First-principles data

Compound & Symmetry & Method & Result \\
\hline
Cs2PbFeCl6 & Immm & r2SCAN+U+rVV10 & cell volume (20 atoms) 596.2 Å³; volume per atom 29.81 Å³ \\
monoclinic MoRu & C2/m, No. 12 & DFT (r2SCAN) & conventional cell volume (Z = 4) 116.6 Å³; volume per atom 14.57 Å³ \\
Ca3Al2Hf2SiO12 & I-42d & DFT (r2SCAN) & volume of the unit cell (Z = 8) 1920 Å³; volume per atom 12.00 Å³ \\
tetragonal Sc2Zr2Ag & I4/mmm, No. 139 & DFT (r2SCAN) & volume of the unit cell 221.0 Å³; number of atoms in the cell 10; volume per atom 22.10 Å³ \\
tetragonal SrTiRu2Si2 & P4mm, No. 99 & MACE-MPA-0 (machine-learned potential) & unit cell volume (Z = 1) 120.4 Å³; volume per atom 20.06 Å³ \\
tetragonal Ba3Co4Sn16 & I4/mmm, No. 139 & DFT (r2SCAN) & volume of the unit cell 1202 Å³; number of formula units Z 2 \\
orthorhombic La2SeO5 & Aem2, No. 39 & rVV10 & volume of the unit cell (Z = 8) 1087 Å³ \\
cubic HfRe & Fd-3m, No. 227 & DFT (r2SCAN) & cell volume V 273.3 Å³; number of atoms in the cell 16 \\
rhombohedral Al5PAs4 & R-3m, No. 166 & DFT (PBEsol) & unit cell volume (hexagonal axes) 530.6 Å³; number of formula units Z 3 \\
trigonal FeMnCo2Ni8 & P-31m, No. 162 & MEAM (force field) & cell volume V (12 atoms) 134.0 Å³; volume per atom 11.16 Å³ \\
Li15Nb16O48 & R3 & DFT (r2SCAN) & unit cell volume (hexagonal axes, Z = 3) 2545 Å³ \\
Nb2CN & C2/m & PET-OMAD-S (machine-learned potential) & volume of the unit cell (Z = 4) 172.9 Å³; volume per atom 10.81 Å³ \\